Computed values

Crystal; Symmetry; Functional; Remark; Result
CdZn4S3Se2; I-4m2; r2SCAN meta-GGA; -; "cell volume 436.7 Å³; number of atoms in the cell 20"
AlB4N4As; Cm; GFN1-xTB (tight binding); -; "cell volume 248.9 Å³; number of atoms in the cell 20"
Ca4Ti3GeO12; P21/c; r2SCAN meta-GGA; -; "cell volume 437.6 Å³; number of atoms in the cell 40"
BaSrTiO4; C2/m; r2SCAN meta-GGA; -; cell volume (28 atoms) 465.4 Å³
RbGaSbH; P3m1; DFT (PBEsol); -; cell volume (4 atoms) 102.5 Å³
CuInMo2O8; P-1; r2SCAN meta-GGA; -; "cell volume 393.6 Å³; number of atoms in the cell 24"
K3MgZn2Sb3O12; C2; DFT (PBEsol); -; "cell volume 794.0 Å³; number of formula units Z 2"
Al4CrO5(OH)5; P21/m; r²SCAN+rVV10; -; "cell volume 317.6 Å³; number of formula units Z 2; volume per atom 7.940 Å³"
LaY4Ta2O12; Cm; DFT (PBEsol); -; cell volume (Z = 2) 516.0 Å³
C4H14Cl2CoN2O6; P21/c; HISS; -; "cell volume (Z = 2) 624.0 Å³; volume per atom 10.76 Å³"
CaZnS2; Pmmn; WC; -; "cell volume 153.6 Å³; number of atoms in the cell 8"
strontium lanthanum aluminate (SrLaAlO4); I4mm; r2SCAN meta-GGA; -; "cell volume 177.4 Å³; number of atoms in the cell 14; volume per atom 12.67 Å³"
CaMgF4; I4_1md; DFT (PBE); -; "cell volume 331.6 Å³; number of formula units Z 4"
InAl2B5N8; P3m1; r²SCAN+D3(BJ)-ATM; -; "cell volume 177.1 Å³; number of formula units Z 1; volume per atom 11.07 Å³"
W6PtGa; Pm-3; DFT-LDA; -; cell volume (8 atoms) 120.2 Å³
LiIn2Sb; P4/mmm; r2SCAN meta-GGA; -; "cell volume 96.16 Å³; number of formula units Z 1; volume per atom 24.04 Å³"
YSc2ON2; P3m1; r2SCAN meta-GGA; -; cell volume (Z = 1) 73.50 Å³
Ti2CAs; R-3m; MS-PBEl; -; "cell volume (hexagonal axes, Z = 3) 161.4 Å³; volume per atom 13.45 Å³"
Ti2Co; I4/mmm; DFT (PBEsol); doubtful: it relaxed to a cell whose proportions differ from the given one's by over 8%; "cell volume 82.45 Å³; number of atoms in the cell 6"
In2AsSb; C222; DFT-LDA; -; "cell volume 192.3 Å³; number of atoms in the cell 8"
palladium sulfide (PdS); P6_3/mmc; DFT (PBEsol); -; cell volume (Z = 2) 62.87 Å³
NbVCTe2; P3m1; r²SCAN+rVV10; -; "cell volume 93.20 Å³; number of formula units Z 1"
ZrPd5Ag2; I4/mmm; DFT (PBEsol); -; "cell volume (16 atoms) 250.1 Å³; volume per atom 15.63 Å³"
V6GaPd; Pm-3; MACE-MPA-0 (machine-learned potential); -; "cell volume 109.6 Å³; number of formula units Z 1; volume per atom 13.70 Å³"
Na3Mn2SbO6; C2/m; SevenNet-0 (machine-learned potential); -; "cell volume 293.6 Å³; number of formula units Z 2"
ThIrGe; P-62m; r2SCAN meta-GGA; -; cell volume (Z = 3) 185.6 Å³
Cu2SiS3; Imm2; DFT (PBEsol); -; cell volume (Z = 2) 204.9 Å³
CoPdP; P4/nmm; MACE-MPA-0 (machine-learned potential); -; "cell volume (6 atoms) 75.98 Å³; volume per atom 12.66 Å³"
Cs2SnBrCl3I2; Fmm2; r2SCAN meta-GGA; -; "cell volume 1361 Å³; number of formula units Z 4"
Be2ZnCdSe4; Pc; r2SCAN meta-GGA; -; "cell volume 335.9 Å³; number of formula units Z 2"
AsGaB2N4; Pm; DFT (PBEsol); -; "cell volume 70.39 Å³; number of formula units Z 1"
Ti5CN4; R-3m; RPBE; -; "cell volume (hexagonal axes) 297.9 Å³; number of atoms in the cell 30"